Computed values

trigonal NbVI₆ in P3̄1m, uniaxial strain ε = -1.5% along [112̄0] by LDA → density of states within about 0.2 eV of the Fermi energy 0.755 states/eV per atom, spin polarization near EF 68.97 %, maximum site-projected spin moment 2.260 μB